Simulation summary

Q: What does DFT-PBEsol give for Be₃S₃SeSn in Pmm2?
A: The unit-cell volume (Z = 1) is 145.6 Å³.

Task: estimate the r2SCAN+rVV10 result for S₃Sn in P1.
Answer: unit-cell volume (40 atoms) 966.4 Å³ and volume per atom 24.16 Å³

Q: What does DFT (r2SCAN) give for Ba₂O₆SbSc in Fm3̄m?
A: The unit-cell volume is 555.6 Å³ and the number of formula units Z is 4.

Q: What does r2SCAN+rVV10 give for BeSSeZn in R3m?
A: The unit-cell volume (hexagonal axes, 12 atoms) is 218.4 Å³ and the volume per atom is 18.20 Å³.

Q: What does DFT (r2SCAN) give for MgPt₂Sc₂ in Immm?
A: The unit-cell volume is 188.2 Å³ and the number of atoms in the cell is 10.

Task: estimate the DFT (r2SCAN) result for Ba₃CoN₂O in P4/mmm.
Answer: unit-cell volume (7 atoms) 152.4 Å³ and volume per atom 21.78 Å³

Q: What does DFT-PBE give for vacancy-ordered double perovskite Br₆Cs₂W?
A: The unit-cell volume (Z = 4) is 1356 Å³.

Q: What does DFT-PBEsol give for SrTiN2 in P-6m2?
A: The unit-cell volume is 62.03 Å³, the number of atoms in the cell is 4 and the volume per atom is 15.51 Å³.

Task: estimate the PET-MAD-S 1.6 (machine-learned potential) result for AgCuTl2S4 in I-42m.
Answer: unit-cell volume (16 atoms) 381.2 Å³

Task: estimate the DFT-PBEsol result for KTaO3 in Pm-3m.
Answer: unit-cell volume (Z = 1) 63.30 Å³

Q: What does r2SCAN+rVV10 give for S₄SnTi in P2/m?
A: The unit-cell volume is 128.5 Å³, the number of formula units Z is 1 and the volume per atom is 21.41 Å³.

Task: estimate the DFT (r2SCAN) result for BeCa₃N₂O in P4/mmm.
Answer: unit-cell volume 99.54 Å³ and number of atoms in the cell 7